Q: What does r2SCAN+rVV10 give for C3H4N2OS in P2_1/c, #14?
A: The electrons per atom (filled shells, N 2p) is 3.8, the band centre from the valence band top (filled shells, N 2p) is -4.46 eV, the electrons per atom (filled shells, S 3p) is 3.9 and the band centre from the valence band top (filled shells, S 3p) is -2.42 eV.

Q: What does r2SCAN+U give for NaFe2(HPO4)(PO4) in P-1?
A: The electrons per atom (filled shells, O 2p) is 5.1 and the band centre from the valence band top (filled shells, O 2p) is -4.67 eV.

Q: What does DFT (r2SCAN) give for CuVO3 in Im-3?
A: The electrons per atom (filled shells, Cu 3d) is 9.4, the band centre from the Fermi level (filled shells, Cu 3d) is -1.88 eV, the electrons per atom (filled shells, V 3d) is 3.0, the band centre from the Fermi level (filled shells, V 3d) is -4.28 eV, the electrons per atom (filled shells, O 2p) is 4.9 and the band centre from the Fermi level (filled shells, O 2p) is -4.70 eV.

Q: What does DFT (r2SCAN) give for CrRh2Zn in Fm-3m, #225?
A: The electrons per atom (filled shells, Cr 3d) is 4.8, the band centre from the Fermi level (filled shells, Cr 3d) is -2.33 eV, the electrons per atom (filled shells, Rh 4d) is 8.5, the band centre from the Fermi level (filled shells, Rh 4d) is -2.87 eV, the electrons per atom (filled shells, Zn 3d) is 10 and the band centre from the Fermi level (filled shells, Zn 3d) is -7.13 eV.

Task: estimate the DFT (r2SCAN) result for SrMg4Ga2 in Cmmm, #65.
Answer: electrons per atom (filled shells, Ga 4s) 1.5, band centre from the Fermi level (filled shells, Ga 4s) -6.16 eV, electrons per atom (filled shells, Ga 4p) 3.3 and band centre from the Fermi level (filled shells, Ga 4p) -1.89 eV

Task: estimate the DFT (r2SCAN) result for La2Rh2Ge in C2/c, #15.
Answer: electrons per atom (filled shells, La 5d) 2.1, band centre from the Fermi level (filled shells, La 5d) -2.45 eV, electrons per atom (filled shells, La 4f) 0.2, band centre from the Fermi level (filled shells, La 4f) -1.91 eV, electrons per atom (filled shells, Rh 4d) 8.3 and band centre from the Fermi level (filled shells, Rh 4d) -2.49 eV

Task: estimate the DFT (r2SCAN) result for W2Cu3Ga8 in I-43d, #220.
Answer: electrons per atom (filled shells, W 5d) 5.4, band centre from the Fermi level (filled shells, W 5d) -2.85 eV, electrons per atom (filled shells, Cu 3d) 9.7, band centre from the Fermi level (filled shells, Cu 3d) -3.70 eV, electrons per atom (filled shells, Ga 4s) 1.1 and band centre from the Fermi level (filled shells, Ga 4s) -7.03 eV

Q: What does DFT (r2SCAN) give for Rb2NaIrH6 in Fm-3m, #225?
A: The electrons per atom (filled shells, Rb 4p) is 6.0, the band centre from the valence band top (filled shells, Rb 4p) is -9.95 eV, the electrons per atom (filled shells, Ir 5d) is 8.1, the band centre from the valence band top (filled shells, Ir 5d) is -0.94 eV, the electrons per atom (filled shells, H 1s) is 1.3 and the band centre from the valence band top (filled shells, H 1s) is -2.35 eV.

Q: What does DFT (r2SCAN) give for LiSr3TaO6 in R-3c?
A: The electrons per atom (filled shells, Ta 5d) is 2.4, the band centre from the valence band top (filled shells, Ta 5d) is -3.11 eV, the electrons per atom (filled shells, O 2p) is 5.2 and the band centre from the valence band top (filled shells, O 2p) is -1.54 eV.

Q: What does r2SCAN+U give for Ho2Cu(SO4)2(TeO3)2 in P-1, #2?
A: The electrons per atom (filled shells, Te 5p) is 1.9, the band centre from the valence band top (filled shells, Te 5p) is -3.97 eV, the electrons per atom (filled shells, S 3p) is 1.2, the band centre from the valence band top (filled shells, S 3p) is -6.56 eV, the electrons per atom (filled shells, O 2p) is 4.9 and the band centre from the valence band top (filled shells, O 2p) is -2.91 eV.

Task: estimate the DFT (r2SCAN) result for La3AgAl3 in C2/m, #12.
Answer: electrons per atom (filled shells, La 5d) 2.3, band centre from the Fermi level (filled shells, La 5d) -1.56 eV, electrons per atom (filled shells, La 4f) 0.1, band centre from the Fermi level (filled shells, La 4f) -1.08 eV, electrons per atom (filled shells, Ag 4d) 9.7 and band centre from the Fermi level (filled shells, Ag 4d) -5.27 eV

Q: What does r2SCAN+U give for UPuO4 in R-3m?
A: The electrons per atom (filled shells, U 6d) is 1.5, the band centre from the valence band top (filled shells, U 6d) is -5.58 eV, the electrons per atom (filled shells, U 5f) is 2.5, the band centre from the valence band top (filled shells, U 5f) is -2.75 eV, the electrons per atom (filled shells, Pu 6d) is 1.1 and the band centre from the valence band top (filled shells, Pu 6d) is -5.14 eV.

Q: What does r2SCAN+U+rVV10 give for CuMg2Cl6 in C2/m, #12?
A: The electrons per atom (filled shells, Cu 3d) is 9.3, the band centre from the valence band top (filled shells, Cu 3d) is -3.79 eV, the electrons per atom (filled shells, Cl 3p) is 5.7 and the band centre from the valence band top (filled shells, Cl 3p) is -2.47 eV.

Task: estimate the DFT (r2SCAN) result for Tl2Ag2F7 in Cmmm, #65.
Answer: electrons per atom (filled shells, Tl 6s) 0.9, band centre from the Fermi level (filled shells, Tl 6s) -6.12 eV, electrons per atom (filled shells, Tl 6p) 0.6, band centre from the Fermi level (filled shells, Tl 6p) -5.73 eV, electrons per atom (filled shells, Ag 4d) 9.9 and band centre from the Fermi level (filled shells, Ag 4d) -2.30 eV

Task: estimate the r2SCAN+rVV10 result for C17H18N4S in P-1, #2.
Answer: electrons per atom (filled shells, S 3p) 4.4 and band centre from the valence band top (filled shells, S 3p) -1.30 eV

Q: What does DFT (r2SCAN) give for SrAuZn in C2/m, #12?
A: The electrons per atom (filled shells, Au 5d) is 9.8, the band centre from the Fermi level (filled shells, Au 5d) is -4.70 eV, the electrons per atom (filled shells, Zn 3d) is 10 and the band centre from the Fermi level (filled shells, Zn 3d) is -7.48 eV.

Task: estimate the DFT (r2SCAN) result for YPd9Sn2 in P4/mmm, #123.
Answer: electrons per atom (filled shells, Y 4d) 2.0, band centre from the Fermi level (filled shells, Y 4d) -2.79 eV, electrons per atom (filled shells, Pd 4d) 9.4, band centre from the Fermi level (filled shells, Pd 4d) -2.76 eV, electrons per atom (filled shells, Sn 5s) 1.4 and band centre from the Fermi level (filled shells, Sn 5s) -7.62 eV

Q: What does r2SCAN+U give for Na4NiPd3O8 in C2/m, #12?
A: The electrons per atom (filled shells, Ni 3d) is 8.2, the band centre from the valence band top (filled shells, Ni 3d) is -3.98 eV, the electrons per atom (filled shells, Pd 4d) is 8.1, the band centre from the valence band top (filled shells, Pd 4d) is -3.93 eV, the electrons per atom (filled shells, O 2p) is 5.0 and the band centre from the valence band top (filled shells, O 2p) is -4.01 eV.

Q: What does DFT (r2SCAN) give for Hg2As2O7 in P-1, #2?
A: The electrons per atom (filled shells, Hg 5d) is 9.9, the band centre from the valence band top (filled shells, Hg 5d) is -4.78 eV, the electrons per atom (filled shells, As 4s) is 0.5, the band centre from the valence band top (filled shells, As 4s) is -9.09 eV, the electrons per atom (filled shells, As 4p) is 1.2 and the band centre from the valence band top (filled shells, As 4p) is -5.14 eV.

Task: estimate the r2SCAN+rVV10 result for Cs2AgCmI6 in Fm-3m, #225.
Answer: electrons per atom (filled shells, Cs 5p) 6.0, band centre from the valence band top (filled shells, Cs 5p) -7.90 eV, electrons per atom (filled shells, Ag 4d) 9.9, band centre from the valence band top (filled shells, Ag 4d) -2.82 eV, electrons per atom (filled shells, Cm 6d) 2.0 and electrons per atom (filled shells, Cm 5f) 7.2

Task: estimate the r2SCAN+rVV10 result for C18H10Br2N2O4 in P21/c.
Answer: electrons per atom (filled shells, C 2p) 2.6, band centre from the valence band top (filled shells, C 2p) -5.13 eV, electrons per atom (filled shells, H 1s) 0.6, band centre from the valence band top (filled shells, H 1s) -5.95 eV, electrons per atom (filled shells, O 2p) 4.5 and band centre from the valence band top (filled shells, O 2p) -4.45 eV

Task: estimate the DFT (r2SCAN) result for K3VO3S in P21/m.
Answer: electrons per atom (filled shells, K 3p) 6.0, band centre from the valence band top (filled shells, K 3p) -12.33 eV, electrons per atom (filled shells, V 3d) 3.1, band centre from the valence band top (filled shells, V 3d) -3.02 eV, electrons per atom (filled shells, O 2p) 4.9 and band centre from the valence band top (filled shells, O 2p) -2.23 eV

Task: estimate the DFT (r2SCAN) result for Ca3MgZn4 in P4/mmm, #123.
Answer: electrons per atom (filled shells, Zn 3d) 10 and band centre from the Fermi level (filled shells, Zn 3d) -7.28 eV

Task: estimate the DFT (r2SCAN) result for Zr2Mn2Si2C in C2/m, #12.
Answer: electrons per atom (filled shells, Zr 4d) 3.1, band centre from the Fermi level (filled shells, Zr 4d) -2.71 eV, electrons per atom (filled shells, Mn 3d) 5.9, band centre from the Fermi level (filled shells, Mn 3d) -2.35 eV, electrons per atom (filled shells, Si 3p) 3.0 and band centre from the Fermi level (filled shells, Si 3p) -3.66 eV

Task: estimate the r2SCAN+rVV10 result for Cd2Zn2TeSe3 in C2, #5.
Answer: electrons per atom (filled shells, Cd 4d) 10, band centre from the valence band top (filled shells, Cd 4d) -8.13 eV, electrons per atom (filled shells, Zn 3d) 10, band centre from the valence band top (filled shells, Zn 3d) -6.50 eV, electrons per atom (filled shells, Te 5s) 1.9 and band centre from the valence band top (filled shells, Te 5s) -10.79 eV

Task: estimate the DFT (r2SCAN) result for NiRh5In6 in P2/m.
Answer: electrons per atom (filled shells, Ni 3d) 9.0, band centre from the Fermi level (filled shells, Ni 3d) -1.72 eV, electrons per atom (filled shells, Rh 4d) 8.5, band centre from the Fermi level (filled shells, Rh 4d) -2.50 eV, electrons per atom (filled shells, In 5s) 1.0 and band centre from the Fermi level (filled shells, In 5s) -6.95 eV

Q: What does DFT (r2SCAN) give for Ga13Al3 in P1, #1?
A: The electrons per atom (filled shells, Ga 4s) is 1.2, the band centre from the Fermi level (filled shells, Ga 4s) is -5.72 eV, the electrons per atom (filled shells, Ga 4p) is 1.9, the band centre from the Fermi level (filled shells, Ga 4p) is -4.20 eV, the electrons per atom (filled shells, Al 3p) is 1.8 and the band centre from the Fermi level (filled shells, Al 3p) is -4.70 eV.

Q: What does DFT (r2SCAN) give for hcp Tl?
A: The electrons per atom (filled shells, Tl 6s) is 1.6, the band centre from the Fermi level (filled shells, Tl 6s) is -5.72 eV, the electrons per atom (filled shells, Tl 6p) is 1.5 and the band centre from the Fermi level (filled shells, Tl 6p) is -3.22 eV.

Task: estimate the DFT (r2SCAN) result for Y2MnRh3Ge4 in P-4m2.
Answer: electrons per atom (filled shells, Ge 4s) 1.4, band centre from the Fermi level (filled shells, Ge 4s) -9.29 eV, electrons per atom (filled shells, Ge 4p) 2.9 and band centre from the Fermi level (filled shells, Ge 4p) -3.48 eV

Q: What does DFT (r2SCAN) give for Au4In2Ge in P-1?
A: The electrons per atom (filled shells, Ge 4s) is 1.6, the band centre from the Fermi level (filled shells, Ge 4s) is -8.44 eV, the electrons per atom (filled shells, Ge 4p) is 2.8 and the band centre from the Fermi level (filled shells, Ge 4p) is -3.67 eV.

Q: What does r2SCAN+rVV10 give for Pt3TeS8 in R-3m, #166?
A: The electrons per atom (filled shells, Pt 5d) is 8.2, the band centre from the valence band top (filled shells, Pt 5d) is -4.78 eV, the electrons per atom (filled shells, Te 5s) is 1.9, the band centre from the valence band top (filled shells, Te 5s) is -11.77 eV, the electrons per atom (filled shells, Te 5p) is 3.0 and the electrons per atom (filled shells, S 3p) is 4.4.

Q: What does DFT (r2SCAN) give for Ac2SeSF2 in P-3m1?
A: The electrons per atom (filled shells, Ac 6d) is 1.3, the band centre from the valence band top (filled shells, Ac 6d) is -3.28 eV, the electrons per atom (filled shells, Ac 5f) is 0.4, the band centre from the valence band top (filled shells, Ac 5f) is -3.03 eV, the electrons per atom (filled shells, Se 4p) is 4.6 and the band centre from the valence band top (filled shells, Se 4p) is -0.94 eV.